Computed values

Within MACE-MPA-0 (machine-learned potential), Cd₂Zn₃S₃Te₂ (No. 160) is found to have a cell volume V (hexagonal axes) of 794.1 Å³, a number of formula units Z of 3 and a volume per atom of 26.47 Å³.
Bi-IV (Cmce) was studied in DFT (PBE), where its volume of the conventional unit cell equals 520.1 Å³, its number of atoms in the cell equals 16 and its volume per atom equals 32.51 Å³.
Tl2InGaSe4 (I-42m) was studied in PET-MAD-S 1.6 (machine-learned potential), where its unit cell volume equals 444.7 Å³ and its number of formula units Z equals 2.
Within DFT (r2SCAN), Ba₃NTe (No. 221) is found to have a cell volume V of 164.7 Å³ and a number of atoms in the cell of 5.
Cd₁₂Ge₁₇B₈O₅₈ (No. 81) was studied in r2SCAN0, where its unit cell volume equals 1035 Å³ and its number of atoms in the cell equals 95.
Within DFT (PBEsol), Cd₂Zn₃S₅ (No. 160) is found to have a unit cell volume (hexagonal axes) of 639.2 Å³, a number of formula units Z of 3 and a volume per atom of 21.31 Å³.
ZrNi₆Al (No. 123) was studied in DFT-LDA, where its volume of the unit cell (Z = 1) equals 90.73 Å³ and its volume per atom equals 11.34 Å³.
Within r2SCAN+rVV10, PbFCl-type CaBrF is found to have a unit cell volume (Z = 2) of 118.7 Å³.
Within SevenNet-0 (machine-learned potential), Mn₂CoN (No. 187) is found to have a cell volume V of 40.95 Å³ and a number of formula units Z of 1.
Within PET-OMAD-S (machine-learned potential), Ag2Se (Fm-3m) is found to have a unit cell volume of 248.5 Å³ and a number of formula units Z of 4.
Within MACE-MPA-0+D3(BJ) (machine-learned potential), ScLuO₃ (No. 12) is found to have a conventional cell volume of 240.3 Å³, a number of formula units Z of 4 and a volume per atom of 12.02 Å³.
Li₂SnF₆ (No. 162) was studied in hybrid DFT (HSE06), where its cell volume (9 atoms) equals 97.83 Å³.
PdSO₄ (No. 15) was studied in DFT (r2SCAN), where its volume of the unit cell (Z = 4) equals 341.0 Å³ and its volume per atom equals 14.21 Å³.
LiSbF6 (R-3) was studied in optB86b-vdW, where its volume of the conventional unit cell (hexagonal axes) equals 307.0 Å³ and its number of atoms in the cell equals 24.
Within DFT (PBEsol), Ta₂CrMn (No. 123) is found to have a unit cell volume (4 atoms) of 56.48 Å³.
KOs₂O₅(OH) (No. 9) was studied in r2SCAN+rVV10, where its conventional cell volume (40 atoms) equals 537.2 Å³.